Simulation summary

Task: estimate the PET-OMat-S (machine-learned potential) result for fluorite-type platinum dialuminide (No. 225).
Answer: cell volume V 211.5 Å³, number of formula units Z 4 and volume per atom 17.63 Å³

Q: What does DFT-PBEsol give for KGaGe (No. 194)?
A: The cell volume V (6 atoms) is 164.5 Å³.

Task: estimate the DFT-PBE result for Ga3AlN2P2 (Cmm2).
Answer: cell volume V 256.5 Å³, number of atoms in the cell 16 and volume per atom 16.03 Å³

Task: estimate the PET-OMAD-S (machine-learned potential) result for HfC (P63mc).
Answer: cell volume V (8 atoms) 115.8 Å³ and volume per atom 14.47 Å³

Task: estimate the DFT-r2SCAN result for Zr₅Ru₄Ni (No. 123).
Answer: cell volume V (10 atoms) 171.2 Å³

Task: estimate the DFT-r2SCAN result for AgCdSeF (No. 129).
Answer: cell volume V (8 atoms) 141.4 Å³

Task: estimate the DFT-r2SCAN result for SrAg₃Sb₂ (No. 164).
Answer: cell volume V 148.3 Å³ and number of formula units Z 1

Q: What does PET-OMat-S+D3(BJ) (machine-learned potential) give for Hf₃S₅Se (No. 156)?
A: The cell volume V (9 atoms) is 197.7 Å³.

Task: estimate the r²SCAN+rVV10 result for KTl₂SrBr₅ (No. 36).
Answer: cell volume V (Z = 4) 1323 Å³

Q: What does PET-OMat-S (machine-learned potential) give for Cs₂MnF₂Cl₄ (No. 139)?
A: The cell volume V (Z = 2) is 535.8 Å³.

Q: What does DFT-PBEsol give for ZrSnSe₄ (No. 82)?
A: The cell volume V (Z = 2) is 361.5 Å³.

Task: estimate the r²SCAN+rVV10 result for Cs2TlInTe4 (I-42m).
Answer: cell volume V 626.6 Å³, number of atoms in the cell 16 and volume per atom 39.16 Å³

Task: estimate the DFT-r2SCAN result for Co3Ni (I4/mmm).
Answer: cell volume V 85.52 Å³ and number of atoms in the cell 8

Task: estimate the rVV10 result for HfPtS₂Se₂ (No. 156).
Answer: cell volume V (6 atoms) 135.8 Å³

Q: What does SevenNet-0 (machine-learned potential) give for diniobium pentoxide (No. 55)?
A: The cell volume V is 264.3 Å³ and the number of formula units Z is 2.

Task: estimate the DFT-r2SCAN result for BaPdSi₂ (No. 63).
Answer: cell volume V (Z = 4) 353.8 Å³ and volume per atom 22.11 Å³